DFT results

[r2SCAN meta-GGA] NaPF6 (P312, trigonal): total spin moment = 0.00 μB per formula unit
[r2SCAN meta-GGA] RbPN2 (I-42d): total spin moment = 0.00 μB per formula unit
[PBEsol+SOC] CrAg5 (Cmmm) (remark: another spin order may be lower): total spin moment = 4.31 μB per formula unit
[r2SCAN+rVV10] NbTiSi4 (F222, orthorhombic): total spin moment = 0.00 μB per formula unit
[r2SCAN meta-GGA] MoTa2C2 (P4mm, tetragonal): total spin moment = 0.00 μB per formula unit
[r2SCAN+U] PuAgLiBr6 (P-31c, trigonal): total spin moment = 4.00 μB per formula unit
[HSE06 hybrid DFT] CuAgSe (Cmme, orthorhombic): total spin moment = 0.00 μB per formula unit
[r2SCAN meta-GGA] FeV7 (I4/mmm, tetragonal): total spin moment = 0.00 μB per formula unit
[r2SCAN meta-GGA] Pt2LaBa (P21/m, monoclinic): total spin moment = 0.00 μB per formula unit
[r2SCAN+U] TiMnZnO4 (Imma, orthorhombic): total spin moment = 0.00 μB per formula unit
[r2SCAN meta-GGA] NiIrP6 (Pn-3): total spin moment = 0.78 μB per formula unit
[r2SCAN+rVV10] Au3W2P5 (P21/m, monoclinic): total spin moment = 0.00 μB per formula unit
[LAK] CaFeCO2 (P4/mmm) (remark: another spin order may be lower): total spin moment = 1.89 μB per formula unit
[HISS] Ni12MnFe3 (P4/mmm, tetragonal) (remark: another spin order may be lower): total spin moment = 23.65 μB per formula unit
[HSE06 hybrid DFT] SmSb2O4Cl (P4/mmm, tetragonal) (remark: another spin order may be lower): total spin moment = 5.00 μB per formula unit
[r2SCAN meta-GGA] Hf2TeS3 (P3m1): total spin moment = 0.00 μB per formula unit
[AM05] AgLiMnAsTe4 (I-4) (remark: another spin order may be lower): total spin moment = 4.04 μB per formula unit
[DFT-LDA] Cd2EuP2 (P-3m1, trigonal): total spin moment = 7.0 μB per formula unit
[r2SCAN meta-GGA] RbCeHgO3 (Pmmn) (remark: the magnetic order is undecided): total spin moment = 0.01 μB per formula unit
[DFT (PBEsol)] AlNiPtCo (Pmmm, orthorhombic) (remark: another spin order may be lower): total spin moment = 1.68 μB per formula unit
[r2SCAN+rVV10] FePdSb2 (P-3m1): total spin moment = 0.00 μB per formula unit
[r2SCAN meta-GGA] NiGe3 (P21, monoclinic): total spin moment = 0.00 μB per formula unit
[r2SCAN meta-GGA] PdCoFe2 (P-6m2, hexagonal) (remark: another spin order may be lower): total spin moment = 8.05 μB per formula unit
[r2SCAN meta-GGA] CeCuAl (P-62m): total spin moment = 1.05 μB per formula unit